| Crystal | Space group | Theory | Result |
|---|---|---|---|
| BaPd5Ag7 | Imm2 | r2SCAN | V$_{zz}$ at the Ba nucleus 0.32 ×10²¹ V/m²; asymmetry parameter of the electric field gradient at Ba 0.76; absolute value of the nuclear quadrupole coupling constant of barium 1.82 MHz; highest pure quadrupole resonance frequency of barium 0.995 MHz |
| Co$_5$Ni$_4$Rh | P1, triclinic | r2SCAN | V$_{zz}$ at the Rh nucleus -0.76 ×10²¹ V/m²; asymmetry parameter of the electric field gradient at Rh 0.81 |
| Cl$_6$NaNpV | P$\bar{3}$1c, trigonal | r²SCAN+U | V$_{zz}$ at the Na nucleus -0.038 ×10²¹ V/m²; asymmetry parameter of the electric field gradient at Na 0.00; absolute value of the nuclear quadrupole coupling constant of sodium 0.095 MHz; highest pure quadrupole resonance frequency of sodium 0.047 MHz; V$_{zz}$ at the V nucleus -0.46 ×10²¹ V/m²; asymmetry parameter of the electric field gradient at V 0.00 |
| Hf3MnFe2 | P4/mmm | r2SCAN | V$_{zz}$ at the Mn nucleus -0.64 ×10²¹ V/m²; asymmetry parameter of the electric field gradient at Mn 0.00; absolute value of the nuclear quadrupole coupling constant of manganese 5.10 MHz; highest pure quadrupole resonance frequency of manganese 1.53 MHz; V$_{zz}$ at the Fe nucleus -0.15 ×10²¹ V/m²; asymmetry parameter of the electric field gradient at Fe 0.00 |
| AgAl$_3$Ge$_2$Y$_3$ | P$\bar{6}$2m, hexagonal | r2SCAN | V$_{zz}$ at the Y nucleus 1.76 ×10²¹ V/m²; asymmetry parameter of the electric field gradient at Y 0.29; V$_{zz}$ at the Ag nucleus -4.27 ×10²¹ V/m²; asymmetry parameter of the electric field gradient at Ag 0.00; V$_{zz}$ at the Al nucleus -0.94 ×10²¹ V/m²; asymmetry parameter of the electric field gradient at Al 0.71 |
| La2MgIr3As4 | P-4m2 | r2SCAN | V$_{zz}$ at the La nucleus -1.67 ×10²¹ V/m²; asymmetry parameter of the electric field gradient at La 0.90; absolute value of the nuclear quadrupole coupling constant of lanthanum 8.34 MHz; highest pure quadrupole resonance frequency of lanthanum 1.63 MHz; V$_{zz}$ at the Mg nucleus 0.00 ×10²¹ V/m² |
| Ca$_2$Ge$_4$MnPd$_3$ | P$\bar{4}$m2, tetragonal | r2SCAN | V$_{zz}$ at the Ca nucleus 0.95 ×10²¹ V/m²; asymmetry parameter of the electric field gradient at Ca 0.20; absolute value of the nuclear quadrupole coupling constant of calcium 0.939 MHz; highest pure quadrupole resonance frequency of calcium 0.200 MHz; V$_{zz}$ at the Mn nucleus 1.34 ×10²¹ V/m²; asymmetry parameter of the electric field gradient at Mn 0.00 |
| Cu$_5$Pd$_2$Pt | I4/mmm, tetragonal | r2SCAN | V$_{zz}$ at the Pd nucleus 2.13 ×10²¹ V/m²; absolute value of the nuclear quadrupole coupling constant of palladium 34.0 MHz; highest pure quadrupole resonance frequency of palladium 10.1 MHz |
| AgAuSr$_2$ | Pmc2$_1$, orthorhombic | r2SCAN | V$_{zz}$ at the Ag nucleus 5.81 ×10²¹ V/m²; asymmetry parameter of the electric field gradient at Ag 0.80 |
| PbTe | Cmcm | r²SCAN+rVV10 | V$_{zz}$ at the Pb nucleus -16.5 ×10²¹ V/m²; asymmetry parameter of the electric field gradient at Pb 0.13; V$_{zz}$ at the Te nucleus -1.28 ×10²¹ V/m²; asymmetry parameter of the electric field gradient at Te 0.28 |
| CaLiSb | Pnma, orthorhombic | r2SCAN | V$_{zz}$ at the Li nucleus 0.024 ×10²¹ V/m²; asymmetry parameter of the electric field gradient at Li 0.53; absolute value of the nuclear quadrupole coupling constant of lithium 0.023 MHz; highest pure quadrupole resonance frequency of lithium 0.012 MHz; V$_{zz}$ at the Ca nucleus 1.04 ×10²¹ V/m²; asymmetry parameter of the electric field gradient at Ca 0.30 |
| Hf$_2$Si$_2$Ti | P4/mbm, tetragonal | r2SCAN | V$_{zz}$ at the Hf nucleus -2.59 ×10²¹ V/m²; asymmetry parameter of the electric field gradient at Hf 0.98; absolute value of the nuclear quadrupole coupling constant of hafnium 211 MHz; highest pure quadrupole resonance frequency of hafnium 40.6 MHz; V$_{zz}$ at the Ti nucleus 0.29 ×10²¹ V/m²; asymmetry parameter of the electric field gradient at Ti 0.00 |
| AlAs$_2$LiO$_7$ | C2, monoclinic | r2SCAN | V$_{zz}$ at the Li nucleus 0.21 ×10²¹ V/m²; asymmetry parameter of the electric field gradient at Li 0.75; absolute value of the nuclear quadrupole coupling constant of lithium 0.199 MHz; highest pure quadrupole resonance frequency of lithium 0.109 MHz; V$_{zz}$ at the Al nucleus 0.56 ×10²¹ V/m²; asymmetry parameter of the electric field gradient at Al 0.16 |
| AgBaS$_5$ | C2/c, monoclinic | r²SCAN+rVV10 | V$_{zz}$ at the Ag nucleus -19.0 ×10²¹ V/m²; asymmetry parameter of the electric field gradient at Ag 0.20; V$_{zz}$ at the Ba nucleus -4.50 ×10²¹ V/m²; asymmetry parameter of the electric field gradient at Ba 0.96; absolute value of the nuclear quadrupole coupling constant of barium 25.7 MHz; highest pure quadrupole resonance frequency of barium 14.7 MHz |
| As$_2$SrZr | R3m, rhombohedral | r²SCAN+rVV10 | V$_{zz}$ at the Sr nucleus -6.14 ×10²¹ V/m²; asymmetry parameter of the electric field gradient at Sr 0.00; absolute value of the nuclear quadrupole coupling constant of strontium 45.3 MHz; highest pure quadrupole resonance frequency of strontium 7.55 MHz; V$_{zz}$ at the Zr nucleus -2.89 ×10²¹ V/m²; asymmetry parameter of the electric field gradient at Zr 0.00 |
| KO$_{12}$P$_3$Sn$_2$ | R$\bar{3}$c, rhombohedral | r2SCAN | V$_{zz}$ at the K nucleus -3.35 ×10²¹ V/m²; asymmetry parameter of the electric field gradient at K 0.00; absolute value of the nuclear quadrupole coupling constant of potassium 4.88 MHz; highest pure quadrupole resonance frequency of potassium 2.44 MHz; V$_{zz}$ at the Sn nucleus -1.05 ×10²¹ V/m²; asymmetry parameter of the electric field gradient at Sn 0.00 |